Task: estimate the r2SCAN+rVV10 result for tetragonal Cu2ZnSiTe4(001) with a bcc Nb(110) overlayer.
Answer: shortest distance across 2.61 Å and interface dipole 0.26 eV

Task: estimate the r2SCAN+rVV10 result for I41md TaAs(001) on Fm-3m Cu(100).
Answer: shortest distance across 2.41 Å

Task: estimate the r2SCAN+rVV10 result for P213 CoSi(110) on F-43m GaSb(110).
Answer: shortest distance across 2.44 Å and interface dipole 0.716 eV

Q: What does r2SCAN+rVV10 give for Fm-3m SrTe(100) on Fd-3m Si(111), fit 3?
A: The shortest distance across is 2.72 Å.

Q: What does r2SCAN+rVV10 give for β-In2S3(001) with a tetragonal NbP(001) overlayer?
A: The shortest distance across is 2.35 Å.

Q: What does r2SCAN+rVV10 give for rhombohedral B(10-11) with a trirutile MgTa2O6(100) overlayer?
A: The shortest distance across is 1.46 Å.

Q: What does r2SCAN+rVV10 give for SiO2(001) [I-42d] with a bcc W(100) overlayer?
A: The shortest distance across is 2.06 Å and the interface dipole is -2.14 eV.

Task: estimate the r2SCAN+rVV10 result for rhombohedral Sr3P2O8(0001) with a hexagonal TaB2(0001) overlayer.
Answer: shortest distance across 3.26 Å and interface dipole 1.80 eV

Q: What does r2SCAN+rVV10 give for SiO2(101) [P4_12_12] with a WC-type MoP(10-11) overlayer?
A: The shortest distance across is 2.04 Å and the interface dipole is -3.32 eV.

Task: estimate the r2SCAN+rVV10 result for zinc-blende AlSb(100) with a defect chalcopyrite ZnIn2Te4(100) overlayer.
Answer: shortest distance across 2.63 Å

Q: What does r2SCAN+rVV10 give for P63/mmc Nb4AlC3(0001) on R-3c LaAlO3(0001)?
A: The shortest distance across is 1.77 Å and the interface dipole is 0.77 eV.

Q: What does r2SCAN+rVV10 give for Fm-3m Ni(100) on Fm-3m LiF(100)?
A: The shortest distance across is 2.20 Å and the interface dipole is 1.63 eV.

Task: estimate the r2SCAN+rVV10 result for rhombohedral InSe(0001) with a γ′-Cu3Al(100) overlayer.
Answer: shortest distance across 2.47 Å and interface dipole 0.45 eV

Task: estimate the r2SCAN+rVV10 result for Pa-3 CuS2(100) on P-3m1 CaZn2As2(10-11).
Answer: shortest distance across 2.39 Å and interface dipole 1.01 eV

Q: What does r2SCAN+rVV10 give for P63/mmc MnAs(10-10) on Fm-3m Mg2Si(111)?
A: The shortest distance across is 2.52 Å and the interface dipole is 1.90 eV.

Q: What does r2SCAN+rVV10 give for tetragonal BaCu2O2(100) with a trigonal Sc2C(0001) overlayer?
A: The shortest distance across is 2.06 Å and the interface dipole is 2.25 eV.

Q: What does r2SCAN+rVV10 give for trigonal La2O3(0001) with a hexagonal SrPd5(10-10) overlayer?
A: The shortest distance across is 2.10 Å and the interface dipole is 1.30 eV.

Q: What does r2SCAN+rVV10 give for P-3m1 PtTe2(0001) on P3121 BaZnO2(10-10)?
A: The shortest distance across is 2.36 Å and the interface dipole is 0.0219 eV.

Q: What does r2SCAN+rVV10 give for cubic CdSe(110) with a cubic AuZn(110) overlayer?
A: The shortest distance across is 2.48 Å and the interface dipole is -0.04 eV.

Task: estimate the r2SCAN+rVV10 result for cubic CdSe(110) with a cubic HfN(100) overlayer.
Answer: shortest distance across 2.77 Å and interface dipole -2.27 eV

Q: What does r2SCAN+rVV10 give for spinel MgIn2S4(100) with a fcc Cu(100) overlayer?
A: The shortest distance across is 2.24 Å and the interface dipole is -0.622 eV.

Task: estimate the r2SCAN+rVV10 result for SiO2(110) [I-42d] with a pyroxene-type BiGaO3(100) overlayer.
Answer: shortest distance across 1.62 Å

Task: estimate the r2SCAN+rVV10 result for cubic ZrOS(100) with a cubic ScSb(100) overlayer.
Answer: shortest distance across 2.06 Å and interface dipole -0.44 eV

Task: estimate the r2SCAN+rVV10 result for Im-3m Na(100) on I41md NbP(001).
Answer: shortest distance across 3.17 Å

Task: estimate the r2SCAN+rVV10 result for tetragonal NbP(001) with an antifluorite Rh2P(111) overlayer.
Answer: shortest distance across 2.59 Å

Task: estimate the r2SCAN+rVV10 result for rhombohedral RbTmO2(0001) with a tetragonal BaNb4O6(100) overlayer.
Answer: shortest distance across 3.37 Å and interface dipole 1.85 eV

Q: What does r2SCAN+rVV10 give for I4/mmm MoSi2(110) on I4/mmm Pr2O2Te(103), fit 2?
A: The shortest distance across is 1.75 Å and the interface dipole is 1.05 eV.

Task: estimate the r2SCAN+rVV10 result for tetragonal ZnSnP2(100) with a tetragonal AlGaAs2(001) [zincblende (100)] overlayer, fit 2.
Answer: shortest distance across 2.36 Å

Q: What does r2SCAN+rVV10 give for rock-salt NaI(100) with a bcc Na(100) overlayer?
A: The shortest distance across is 3.25 Å and the interface dipole is 0.392 eV.

Task: estimate the r2SCAN+rVV10 result for Fm-3m Rh(111) on P63/mmc SrIn2P2(0001).
Answer: shortest distance across 2.55 Å and interface dipole 0.45 eV

Q: What does r2SCAN+rVV10 give for hexagonal AlN(10-10) with a cubic V3Sn(100) overlayer?
A: The shortest distance across is 1.98 Å and the interface dipole is 1.18 eV.

Task: estimate the r2SCAN+rVV10 result for cubic ScPtSb(100) with a hexagonal Mg(0001) overlayer, fit 3.
Answer: shortest distance across 2.54 Å and interface dipole -0.200 eV